PET-MAD-S 1.6 (machine-learned potential) run on MoReO₆ (P42₁2) finished: unit cell volume (Z = 2) = 213.9 Å³
r²SCAN run on ZrPbS₂ (P6₃/mmc) finished: unit cell volume (Z = 2) = 200.6 Å³, volume per atom = 25.07 Å³
r2SCAN+U run on CrNaO₃ (Pnma) finished: unit cell volume = 197.6 Å³, number of atoms in the cell = 20
r²SCAN run on MgAc₂GeO₆ (Fm3̄m) finished: unit cell volume = 488.8 Å³, number of atoms in the cell = 40